Calculated properties

- Mn4FeRu3Ni4Ga4 (P-43m): DFT-r2SCAN volume of the conventional unit cell 199.8 Å³, number of atoms in the cell 16
- La2CdGeO6 (R-3): DFT-r2SCAN volume of the conventional unit cell (hexagonal axes) 390.6 Å³, number of atoms in the cell 30
- Li2TeO4 (Imma): DFT-PBE volume of the conventional unit cell 318.4 Å³, number of formula units Z 4
- monoclinic CrLi<sub>2</sub>F<sub>5</sub> (C2/c): PBE+U volume of the conventional unit cell (Z = 4) 350.1 Å³, volume per atom 10.94 Å³
- monoclinic Si<sub>2</sub>GeC (Cm): PET-OMAD-S (machine-learned potential) volume of the conventional unit cell (Z = 4) 239.8 Å³, volume per atom 14.99 Å³
- tetragonal Mg<sub>4</sub>TeSe<sub>2</sub>S (P-4m2): DFT-HSE06 volume of the conventional unit cell 216.2 Å³, number of atoms in the cell 8
- tetragonal La<sub>2</sub>NAs (P4/nmm): DFT-r2SCAN volume of the conventional unit cell 199.7 Å³, number of formula units Z 2
- orthorhombic NiB (nickel monoboride) (Pnma): DFT-r2SCAN volume of the conventional unit cell 63.38 Å³, number of formula units Z 4
- monoclinic SiGe (C2/m): DFT-HSE06 volume of the conventional unit cell 342.4 Å³, number of formula units Z 8
- trigonal Al<sub>5</sub>GaSb<sub>3</sub>As<sub>3</sub> (P3m1): DFT-r2SCAN volume of the conventional unit cell 313.4 Å³, number of formula units Z 1
- trigonal Sn<sub>4</sub>PtS<sub>10</sub> (P-3m1): rev-vdW-DF2 volume of the conventional unit cell (Z = 1) 330.0 Å³, volume per atom 22.00 Å³
- hexagonal SiC (carborundum) (P-6m2): DFT-r2SCAN volume of the conventional unit cell 167.8 Å³, number of atoms in the cell 16, volume per atom 10.49 Å³
- monoclinic GaAl<sub>3</sub>PBi<sub>3</sub> (Cm): DFT-PBEsol volume of the conventional unit cell 457.1 Å³, number of atoms in the cell 16, volume per atom 28.57 Å³
- cubic Zn<sub>7</sub>Co<sub>9</sub>Sb<sub>2</sub>As<sub>6</sub> (Fm-3m): DFT-PBE volume of the conventional unit cell 1463 Å³, number of formula units Z 4
- AuGaSSe (I212121): r2SCAN+SOC volume of the conventional unit cell 362.3 Å³, number of formula units Z 4
- orthorhombic PbTa<sub>3</sub> (Cmmm): DFT-HSE06 (remark: doubtful) volume of the conventional unit cell 152.0 Å³, number of formula units Z 2
- orthorhombic SnGeS<sub>2</sub> (Cmc2<sub>1</sub>): rev-vdW-DF2 volume of the conventional unit cell (16 atoms) 375.5 Å³
- tetragonal Sn<sub>3</sub>HfSe<sub>8</sub> (I-42m): DFT-PBEsol volume of the conventional unit cell 598.5 Å³, number of atoms in the cell 24
- Ta2VO6 (P42/mnm): DFT-r2SCAN (remark: not the ground state) volume of the conventional unit cell 207.5 Å³, number of formula units Z 2
- monoclinic SnCa<sub>2</sub>SiO<sub>6</sub> (C2/m): DFT-HSE06 volume of the conventional unit cell 214.8 Å³, number of formula units Z 2
- C54 titanium digermanide: DFT-PBE volume of the conventional unit cell (24 atoms) 387.8 Å³, volume per atom 16.16 Å³
- Rb2OsO4 (I-42m): DFT-r2SCAN volume of the conventional unit cell (14 atoms) 347.2 Å³
- trigonal NbHfCN (P3m1): PET-OMAD-S (machine-learned potential) volume of the conventional unit cell 46.29 Å³, number of formula units Z 1
- ZrTi2HfN4 (P4mm): DFT-r2SCAN volume of the conventional unit cell 86.55 Å³, number of formula units Z 1